At the r²SCAN level, La6HfO12 [No. 148] shows a ρλ product along the least favorable axis of 135 ×10⁻¹⁶ Ω m² and a transport spin polarization of -100 %. At the r²SCAN level, Y2Sc5Ni2 [Cmce] shows a ρλ product along the least favorable axis of 46.7 ×10⁻¹⁶ Ω m² and a transport spin polarization of -6 %. According to r²SCAN, RuRh2Pt [No. 123] has a ρλ product along the least favorable axis of 7.10 ×10⁻¹⁶ Ω m². According to r²SCAN, Rh5Zn3 [No. 65] has a ρλ product along the least favorable axis of 13.7 ×10⁻¹⁶ Ω m². According to r²SCAN, Ti3MoPd [Cmcm] has a ρλ product along the least favorable axis of 36.4 ×10⁻¹⁶ Ω m². According to r²SCAN, Ti4VPd [C2/m] has a ρλ product along the least favorable axis of 25.8 ×10⁻¹⁶ Ω m². According to r²SCAN, TiV5C4 [No. 12] has a ρλ product along the least favorable axis of 22.9 ×10⁻¹⁶ Ω m² and a transport spin polarization of -15 %. According to r²SCAN, Sr2Ca2Cu3GaO9 [No. 46] has a ρλ product along the least favorable axis of 963 ×10⁻¹⁶ Ω m². At the r²SCAN level, V2Rh3Si [Cmmm] shows a ρλ product along the least favorable axis of 64.9 ×10⁻¹⁶ Ω m² and a transport spin polarization of -16 %. At the r2SCAN+rVV10 level, NiRh3Se8 [No. 12] shows a ρλ product along the least favorable axis of 24.4 ×10⁻¹⁶ Ω m². According to r²SCAN, CaZn2Ge2 [No. 129] has a ρλ product along the least favorable axis of 132 ×10⁻¹⁶ Ω m². At the r²SCAN level, Ca3ScNi8 [No. 160] shows a ρλ product along the least favorable axis of 13.6 ×10⁻¹⁶ Ω m² and a transport spin polarization of 4 %. At the r²SCAN level, VZnGa [P4/nmm] shows a ρλ product along the least favorable axis of 28.6 ×10⁻¹⁶ Ω m². According to r²SCAN, SrPdCuSb2 [No. 119] has a ρλ product along the least favorable axis of 23.2 ×10⁻¹⁶ Ω m². According to r²SCAN, Sr2Ca3Si4 [No. 14] has a ρλ product along the least favorable axis of 65.4 ×10⁻¹⁶ Ω m² and a transport spin polarization of 4 %. According to r²SCAN, Mg2Ag5Sn2 [No. 38] has a ρλ product along the least favorable axis of 16.1 ×10⁻¹⁶ Ω m². According to r²SCAN, U2OsC2 [No. 139] has a ρλ product along the least favorable axis of 262 ×10⁻¹⁶ Ω m². According to r²SCAN, Sc6Ru5In [Immm] has a ρλ product along the least favorable axis of 19.9 ×10⁻¹⁶ Ω m². According to r²SCAN, Rh2PtSn4 [No. 166] has a ρλ product along the least favorable axis of 31.0 ×10⁻¹⁶ Ω m². At the r2SCAN+rVV10 level, BaCaPtAl [R3m] shows a ρλ product along the least favorable axis of 56.0 ×10⁻¹⁶ Ω m² and a transport spin polarization of -17 %. According to r²SCAN, Rh2Sn [No. 62] has a ρλ product along the least favorable axis of 25.4 ×10⁻¹⁶ Ω m² and a transport spin polarization of 15 %. At the r²SCAN level, Ba4In3Sn [No. 25] shows a ρλ product along the least favorable axis of 203 ×10⁻¹⁶ Ω m² and a transport spin polarization of 18 %. At the r²SCAN level, Zr5CrSb2 [No. 140] shows a ρλ product along the least favorable axis of 40.8 ×10⁻¹⁶ Ω m². At the r²SCAN level, epsilon-Fe2C [No. 162] shows a ρλ product along the least favorable axis of 13.8 ×10⁻¹⁶ Ω m² and a transport spin polarization of -28 %.